compound & space group & functional & H adsorption energy (BEEF-vdW) [eV] \\
\hline
NiSi$_3$(100) surface & P2$_1$/m, #11 & BEEF-vdW, on RPBE's structures & -0.05 \\